| Compound | Space group | Method | Remark | Result |
|---|---|---|---|---|
| AuCuAgNaS2 | P2/m | r²SCAN | - | unit cell volume (Z = 2) 238.1 Å³ |
| Cs3CeU2S6 | C2/m | r2SCAN+rVV10 | - | unit cell volume (Z = 2) 739.0 Å³ |
| Ga4ZnFe2Ge | Pnnm | r²SCAN | - | unit cell volume (16 atoms) 248.0 Å³; volume per atom 15.50 Å³ |
| PbCdAg2Te4 | Fmm2 | r²SCAN | - | volume of the conventional unit cell (Z = 4) 1113 Å³ |
| rock-salt PbTe | Fm-3m | GGA-PBE | - | unit-cell volume (Z = 4) 282.3 Å³ |
| SrIrGaO6 | P312 | r²SCAN | - | unit cell volume (9 atoms) 123.9 Å³ |
| SnCaSrO4 | Cmcm | GGA-PBEsol | - | unit cell volume 399.6 Å³; number of formula units Z 4 |
| HfY2LaO | P4/mmm | SevenNet-0 (machine-learned potential) | doubtful: it relaxed to a cell whose proportions differ from the given one's by over 8% | volume of the conventional unit cell 125.4 Å³; number of formula units Z 1 |